| compound | space group | system | method | remark | result | measured |
|---|---|---|---|---|---|---|
| aluminium nitride (AlN) | - | Al vacancy paired with Mg at the Al position | DFT-r2SCAN | Mg_Al–v_Al can rearrange into a lower defect | metastable (+/0) defect level above the top of the valence band -0.09 eV | - |
| Ca2ErPaSb4 | P2/m | - | r2SCAN+rVV10 | - | hole eff. mass (b direction) 0.42 m0; [101] hole mass 0.49 m0; effective mass of holes at an angle of 2° to [10−1] 2.0 m0 | - |
| zirconium(IV) selenide (ZrSe2) | R3m, no. 160 | - | r2SCAN+D3(BJ) | - | lowest ω_opt(Γ) (< 0 if imaginary) 80.72 1/cm | - |
| Ru2SnU2 | P4/mbm, no. 127 | Pb at the Sn position, 1 in every 6 substituted | DFT-r2SCAN | - | lattice constant a 7.547 Å; c 3.460 Å; ⟨dNN⟩ (dopant site, 4-fold coordination) 2.972 Å; per-atom volume change ΔV/V0 0.352 % | - |
| HfMnPtRh | I-4m2, no. 119 | - | DFT-r2SCAN | - | ηQ(Hf) 0.00; EFG Vzz (Mn) 1.52 ×10²¹ V/m²; ηQ(Mn) 0.00 | - |
| palladium sulfide (110) (P4_2/m)/CuRhO2(10-14) (R-3m) junction | - | - | r2SCAN+rVV10 with HSE06 band edges | - | conduction band discontinuity ΔEc (positive if higher in PdS) -1.45 eV | - |
| ScTaO4 | I-4m2 | -2.25% uniaxial strain along [001], other dimensions held | PET-OMAD-S (machine-learned potential) | - | lowest ω_opt(Γ) (< 0 if imaginary) 111.5 1/cm | - |
| YZrTe4 | P2/m | - | r2SCAN+rVV10 | - | EFG Vzz (Y) -1.92 ×10²¹ V/m²; ηQ(Y) 0.32; EFG Vzz (Zr) -2.61 ×10²¹ V/m²; ηQ(Zr) 0.33; absolute value of eQV_zz/h at the zirconium nucleus 11.1 MHz; highest ν_NQR(Zr) 3.26 MHz | - |
| HgAlSCl | P3m1 | (11-20) surface, 3.6 Å film | HISS+SOC | - | computed band-gap energy 3.43 eV | - |
| CuS2Y (001) surface | P2_12_12_1, no. 19 | 12.4-Å-thick slab | DFT-PBEsol | - | surface EA 4.42 eV | - |
| A-type yttrium(III) oxide | P-3m1, no. 164 | - | BLYP | - | modulus of rigidity (Hill average) 38.83 GPa; modulus of elasticity (Hill average) 105.9 GPa; elastic stiffness constant C11 229.3 GPa; elastic stiffness constant C12 124.9 GPa; elastic stiffness constant C13 85.16 GPa; elastic stiffness constant C33 158.9 GPa | Y2O3 (Ia-3): shear modulus = 67 GPa, Young's modulus = 173 GPa (polycrystal, 293 K) |
| C12H12NO2P | P21 | - | r2SCAN+rVV10 | - | NN H–O separation 0.98 Å; NN H–N separation 1.03 Å; NN C–H separation 1.08 Å; C–C nearest-neighbor distance 1.39 Å; NN P–O separation 1.50 Å | - |